Simulation summary

NiAsSe (Pmn2_1, orthorhombic) was studied in SevenNet-l3i5 (machine-learned potential), where its unit-cell volume (Z = 2) equals 104.2 Å³.

CaMn4O8 (P-1) was studied in r2SCAN+U, where its unit cell volume equals 164.7 Å³ and its number of formula units Z equals 1.

Within MACE-MPA-0 (machine-learned potential), niobium pentoxide (Pbam, orthorhombic) is found to have a unit cell volume (Z = 2) of 248.1 Å³.

Mo3NbS6Se2 (P3m1, trigonal) was studied in GFN1-xTB (tight binding), where its cell volume V (Z = 1) equals 213.1 Å³ and its volume per atom equals 17.75 Å³.

BiBaCs (Pnma, orthorhombic) was studied in DFT (r2SCAN), where its cell volume equals 610.4 Å³ and its number of atoms in the cell equals 12.

Within vdW-DF-C09, SnHf2Te3H6 (Cm, monoclinic) is found to have a cell volume V (24 atoms) of 353.0 Å³.

SbB4N5 (I-4, tetragonal) was studied in DFT (PBEsol), where its conventional cell volume equals 152.5 Å³, its number of formula units Z equals 2 and its volume per atom equals 7.623 Å³.

Within PET-OMat-S (machine-learned potential), GaAl3N2AsP (Cm, monoclinic) is found to have a conventional cell volume of 252.7 Å³ and a number of atoms in the cell of 16.

Within PET-OMat-S (machine-learned potential), BiSr2I (R-3m, rhombohedral) is found to have a unit cell volume (hexagonal axes, Z = 3) of 506.5 Å³.

Within r2SCAN+rVV10, GeAs4Te7 (P-3m1, trigonal) is found to have a unit cell volume (12 atoms) of 334.4 Å³ and a volume per atom of 27.87 Å³.

Within hybrid DFT (HSE06), B2Al4As5P (P3m1, trigonal) is found to have a volume of the unit cell (Z = 1) of 232.1 Å³ and a volume per atom of 19.34 Å³.

FeRbSiO4 (C2, monoclinic) was studied in DFT (r2SCAN), where its unit cell volume (112 atoms) equals 1842 Å³.